Calculated properties

V4GaGeN2 in P-6m2 was studied in DFT-r2SCAN, where its ε″ (interband, 3 eV) equals 13 and its ε″ (interband, 5 eV) equals 13.
NbCo4Ni in F-43m was studied in DFT-r2SCAN, where its ε″ (interband, 3 eV) equals 23 and its ε″ (interband, 5 eV) equals 7.3.
Within DFT-r2SCAN, Sc5Pd4Zn in P4/mmm is found to have an ε″ (interband, 0.5 eV) of 38, an ε″ (interband, 0.75 eV) of 19, an ε″ (interband, 1 eV) of 20, an ε″ (interband, 1.25 eV) of 12, an ε″ (interband, 1.5 eV) of 10 and an ε″ (interband, 2 eV) of 6.1.
Sr2InBiP in P21/m was studied in r2SCAN+rVV10, where its ε″ (interband, 0.5 eV) equals 4.5, its ε″ (interband, 0.75 eV) equals 3.4, its ε″ (interband, 1 eV) equals 3.9, its ε″ (interband, 1.25 eV) equals 6.5, its ε″ (interband, 1.5 eV) equals 9.4 and its ε″ (interband, 2 eV) equals 9.3.
SrMnRuGe2 in I-4m2 was studied in DFT-r2SCAN, where its ε″ (interband, 0.5 eV) equals 25, its ε″ (interband, 0.75 eV) equals 15, its ε″ (interband, 1 eV) equals 16, its ε″ (interband, 1.25 eV) equals 16, its ε″ (interband, 1.5 eV) equals 19 and its ε″ (interband, 2 eV) equals 15.
PtSeCl in P42/mmc was studied in DFT-r2SCAN, where its ε″ (interband, 3 eV) equals 6.3 and its ε″ (interband, 5 eV) equals 4.6.
Nb3Ru4Cu in I4/mmm was studied in DFT-r2SCAN, where its ε″ (interband, 0.5 eV) equals 40, its ε″ (interband, 0.75 eV) equals 40, its ε″ (interband, 1 eV) equals 37, its ε″ (interband, 1.25 eV) equals 37, its ε″ (interband, 1.5 eV) equals 41 and its ε″ (interband, 2 eV) equals 41.
Within DFT-r2SCAN, YZn3Al in I4mm is found to have an ε″ (interband, 3 eV) of 16 and an ε″ (interband, 5 eV) of 6.8.
Within DFT-r2SCAN, Ti2NbIr5 in Pbam is found to have an ε″ (interband, 0.5 eV) of 69, an ε″ (interband, 0.75 eV) of 58, an ε″ (interband, 1 eV) of 47, an ε″ (interband, 1.25 eV) of 47, an ε″ (interband, 1.5 eV) of 35 and an ε″ (interband, 2 eV) of 31.
Ca3RhZn in Pmmn was studied in DFT-r2SCAN, where its ε″ (interband, 0.5 eV) equals 44, its ε″ (interband, 0.75 eV) equals 32, its ε″ (interband, 1 eV) equals 26, its ε″ (interband, 1.25 eV) equals 22, its ε″ (interband, 1.5 eV) equals 15 and its ε″ (interband, 2 eV) equals 11.
Y3Ni7B2 in P63/mmc was studied in DFT-r2SCAN, where its ε″ (interband, 0.5 eV) equals 60, its ε″ (interband, 0.75 eV) equals 58, its ε″ (interband, 1 eV) equals 45, its ε″ (interband, 1.25 eV) equals 37, its ε″ (interband, 1.5 eV) equals 30 and its ε″ (interband, 2 eV) equals 20.
La3Au2In in P4/mmm was studied in DFT-r2SCAN, where its ε″ (interband, 0.5 eV) equals 64, its ε″ (interband, 0.75 eV) equals 38, its ε″ (interband, 1 eV) equals 36, its ε″ (interband, 1.25 eV) equals 28, its ε″ (interband, 1.5 eV) equals 22 and its ε″ (interband, 2 eV) equals 19.
Within DFT-r2SCAN, ZrMn2 in R-3m is found to have an ε″ (interband, 3 eV) of 16 and an ε″ (interband, 5 eV) of 8.7.
Within DFT-r2SCAN, NiSn in P6/mmm is found to have an ε″ (interband, 0.5 eV) of 75, an ε″ (interband, 0.75 eV) of 39, an ε″ (interband, 1 eV) of 24, an ε″ (interband, 1.25 eV) of 27, an ε″ (interband, 1.5 eV) of 24 and an ε″ (interband, 2 eV) of 13.
Within DFT-r2SCAN, BaMgIrAl2 in P4/mmm is found to have an ε″ (interband, 3 eV) of 17 and an ε″ (interband, 5 eV) of 6.1.
Within DFT-r2SCAN, Sr2Pt2Sn in C2/c is found to have an ε″ (interband, 0.5 eV) of 45, an ε″ (interband, 0.75 eV) of 26, an ε″ (interband, 1 eV) of 21, an ε″ (interband, 1.25 eV) of 16, an ε″ (interband, 1.5 eV) of 20 and an ε″ (interband, 2 eV) of 16.
Ba3PtAg2 in P2/m was studied in DFT-r2SCAN, where its ε″ (interband, 3 eV) equals 6.7 and its ε″ (interband, 5 eV) equals 3.5.
Within DFT-r2SCAN, Y5Ni2Al3 in Cmcm is found to have an ε″ (interband, 3 eV) of 11 and an ε″ (interband, 5 eV) of 5.5.
HfNbMo in Imma was studied in DFT-r2SCAN, where its ε″ (interband, 0.5 eV) equals 68, its ε″ (interband, 0.75 eV) equals 59, its ε″ (interband, 1 eV) equals 42, its ε″ (interband, 1.25 eV) equals 37, its ε″ (interband, 1.5 eV) equals 34 and its ε″ (interband, 2 eV) equals 36.
Mg2Ag5Al3 in C2/m was studied in DFT-r2SCAN, where its ε″ (interband, 3 eV) equals 10 and its ε″ (interband, 5 eV) equals 2.6.
Within DFT-r2SCAN, NiPd4Cu in P4/mmm is found to have an ε″ (interband, 0.5 eV) of 92, an ε″ (interband, 0.75 eV) of 63, an ε″ (interband, 1 eV) of 41, an ε″ (interband, 1.25 eV) of 30, an ε″ (interband, 1.5 eV) of 25 and an ε″ (interband, 2 eV) of 17.
BaAu2Zn3 in P6/mmm was studied in DFT-r2SCAN, where its ε″ (interband, 3 eV) equals 5.3 and its ε″ (interband, 5 eV) equals 5.4.
Au5Zn7 in C2/m was studied in DFT-r2SCAN, where its ε″ (interband, 3 eV) equals 8.9 and its ε″ (interband, 5 eV) equals 3.8.
Y3Mg2Ga in P-3m1 was studied in DFT-r2SCAN, where its ε″ (interband, 0.5 eV) equals 22, its ε″ (interband, 0.75 eV) equals 15, its ε″ (interband, 1 eV) equals 17, its ε″ (interband, 1.25 eV) equals 23, its ε″ (interband, 1.5 eV) equals 25 and its ε″ (interband, 2 eV) equals 20.
Within DFT-r2SCAN, ordered Sr0.5Ca0.5Ni in Amm2 is found to have an ε″ (interband, 0.5 eV) of 28, an ε″ (interband, 0.75 eV) of 22, an ε″ (interband, 1 eV) of 21, an ε″ (interband, 1.25 eV) of 18, an ε″ (interband, 1.5 eV) of 16 and an ε″ (interband, 2 eV) of 14.
Within DFT-r2SCAN, Zr4Al2CN in P-3m1 is found to have an ε″ (interband, 3 eV) of 13 and an ε″ (interband, 5 eV) of 9.5.
Within DFT-r2SCAN, Mg2Au3Zn2 in Cmmm is found to have an ε″ (interband, 3 eV) of 4.6 and an ε″ (interband, 5 eV) of 3.0.
Within DFT-r2SCAN, SrRh2Sb in R-3m is found to have an ε″ (interband, 3 eV) of 15 and an ε″ (interband, 5 eV) of 4.6.
SrMnAgP in P4/nmm was studied in DFT-r2SCAN, where its ε″ (interband, 0.5 eV) equals 78, its ε″ (interband, 0.75 eV) equals 23, its ε″ (interband, 1 eV) equals 19, its ε″ (interband, 1.25 eV) equals 12, its ε″ (interband, 1.5 eV) equals 8.6 and its ε″ (interband, 2 eV) equals 7.6.
Within DFT-r2SCAN, Sr2RhIrAl4 in Amm2 is found to have an ε″ (interband, 0.5 eV) of 62, an ε″ (interband, 0.75 eV) of 38, an ε″ (interband, 1 eV) of 27, an ε″ (interband, 1.25 eV) of 22, an ε″ (interband, 1.5 eV) of 17 and an ε″ (interband, 2 eV) of 6.6.
Within DFT-r2SCAN, La2RuCu2 in C2/m is found to have an ε″ (interband, 0.5 eV) of 57, an ε″ (interband, 0.75 eV) of 40, an ε″ (interband, 1 eV) of 32, an ε″ (interband, 1.25 eV) of 28, an ε″ (interband, 1.5 eV) of 30 and an ε″ (interband, 2 eV) of 23.
Within DFT-r2SCAN, SrIr2GeAs in I4mm is found to have an ε″ (interband, 0.5 eV) of 16, an ε″ (interband, 0.75 eV) of 26, an ε″ (interband, 1 eV) of 15, an ε″ (interband, 1.25 eV) of 15, an ε″ (interband, 1.5 eV) of 14 and an ε″ (interband, 2 eV) of 15.